First-principles data

Calculations on SnGeTe2 (R3m) (temperature: 300) with Boltzmann equation in PET-MAD, on a structure that the potential relaxed and DFT didn't yield a share of the lattice thermal conductivity that is tunnelling between modes at 300 K by the Boltzmann equation in a learned potential of 8.85 %, a share of the heat-carrying phonons' scattering that is by four-phonon collisions at 300 K by the Boltzmann equation in a learned potential of 18.5 %, a free path beyond which half of the heat is carried at 300 K by the Boltzmann equation in a learned potential of 7.7 nm, a lattice thermal conductivity along a at 300 K by the Boltzmann equation in a learned potential of 1.88 W/(m K), a lattice thermal conductivity along b at 300 K by the Boltzmann equation in a learned potential of 1.88 W/(m K) and a lattice thermal conductivity along c at 300 K by the Boltzmann equation in a learned potential of 1.16 W/(m K). With r2SCAN+rVV10, we obtain for Cs3NaNp2S6 (C2/m) a calculated least direct gap of 1.21 eV. Calculations on Ca6Au5Ge (Cmmm) with r²SCAN yield a nearest neighbours (Ca–Ge) of 3.10 Å and a nearest neighbours (Ca–Au) of 3.12 Å. Calculations on ScAu6In (C2/m) with r²SCAN yield an elastic constant (C44) of 37.5 GPa, an elastic constant (C55) of 22.7 GPa, an elastic constant (C66) of 37.3 GPa, an elastic constant (C15) of -12.3 GPa, an elastic constant (C25) of -3.2 GPa and an elastic constant (C35) of 6.1 GPa. With r²SCAN, we obtain for the BiHfSbO6(0001) surface (P-31c) (terminated by half a layer of Bi, with 3 O beneath, from the bulk band edges) a surface electron affinity of 2.7 eV. Calculations on BaSr2TiAl2O9 (P-3m1) with MACE-MPA-0 (machine-learned potential) yield a formation energy of -2.9 eV/atom. With PBEsol, we obtain for Pt2Co3Si4 (P3m1) a calculated band gap of 0.0 eV. Calculations on wurtzite SiGe (P63mc) (at 1 GPa) with WC yield a lowest optical phonon at the zone centre (negative if imaginary) of 63.49 cm⁻¹. With r²SCAN, we obtain for Y5MgRh6 (Immm) a resistivity times mean free path along worst axis of 23.2 ×10⁻¹⁶ Ω m². Calculations on RbAuSe (Cmcm) with r2SCAN+rVV10 and r2SCAN yield a strongest infrared line of 222 cm-1, a strongest infrared line's intensity of 47.7 km/mol, a total infrared intensity of 151 km/mol and a highest polar longitudinal frequency of 243 cm-1. Calculations on Tl2Ni3PdSe6 (P-3m1) with r2SCAN shifted to the HSE06 gap yield a refractive index at 589 nm (across c) of 3.59 and a refractive index at 589 nm (along c) of 3.06. With r²SCAN, we obtain for zinc-blende ZnTe a density of 5.61 g/cm³, an energy above competing phases of -402 meV/atom and a cohesive energy of 2.44 eV/atom. Experimentally, it has a density of 5.54 g/cm³ (zinc blende) and a cohesive energy of 109 kcal/mol. With HSE06, we obtain for Na4P2Se6 (Cmce) a calculated least direct gap of 3.00 eV and a calculated band gap with spin-orbit coupling of 2.89 eV. With r²SCAN, we obtain for V5As4 (I4/m) a shear modulus of 66.2 GPa, a Young's modulus of 160 GPa, a Poisson ratio of 0.21, a density of 6.59 g/cm³, a hydrostatic bulk modulus of 91.4 GPa and a universal anisotropy index of 1.1. Calculations on MoSeS (P-6m2) (at 300 K) with r2SCAN+rVV10 yield a frequency below which heat is carried (50%) of 86 cm-1 and a frequency below which heat is carried (90%) of 150 cm-1. Calculations on Hf2ZrInB (P4/mmm) with r²SCAN yield a volume of 20 Å³/atom. Calculations on the (100) surface of YIr3B (Pc) with r²SCAN yield an adsorption energy of whole N2 in r2SCAN of -0.85 eV. Calculations on NiSe4S2Br2 (P-1) with r2SCAN+rVV10 yield a formation energy of -0.1 eV/atom. With r2SCAN+rVV10, we obtain for hexagonal Ru(0001) deposited on tetragonal ZrO2(101) a shortest distance across of 2.09 Å and an interface dipole of 0.60 eV. With r2SCAN + spin-orbit coupling, we obtain for Hf3MoFe8 (R3m) a magnetic anisotropy constant of -0.42 MJ/m³, a magnetic anisotropy energy of -0.055 meV per magnetic atom and a spin magnetisation of 1.16 T. Calculations on Ba16Mn7VO32 (Cm) with r2SCANh yield a formation energy of -2.7 eV/atom. With r2SCAN + spin-orbit coupling, we obtain for Nb2PdS6 (C2/m) (remark: The undoped crystal's own electrons and holes change the coefficient by 10 μV/K or more up to 10²⁰ per cm³ at 300 K, up to 10²⁰ at 600 K and up to 10²¹ at 900 K, and the second set's often at heavier doping and lower temperature too. Those values, of which some even have their sign reversed, hang on the overlap, and on giving electrons and holes the same relaxation time. r2SCAN can close a real gap. HSE06 gives these bands a gap of 0.01 eV) a undoped carriers of each sign (300 K) of 3.9e+20 per cm³, a undoped carriers of each sign (600 K) of 4.2e+20 per cm³ and a undoped carriers of each sign (900 K) of 4.8e+20 per cm³. With r2SCAN+rVV10 with HSE06 band edges, we obtain for NiAl(110) on La2SiO5(100) (X1 oxyorthosilicate structure) an electron barrier of 3.25 eV. Calculations on BiCuF6 (Fm-3m) with r²SCAN yield an electron density of states mass of 15 m_e, an effective density of conduction states at 300 K of 1.5e+21 per cm³, a distance to the next conduction band of its spin of 0.00 eV, a hole mass of 0.37 m_e, a hole density of states mass of 0.83 m_e and an effective density of valence states at 300 K of 1.9e+19 per cm³.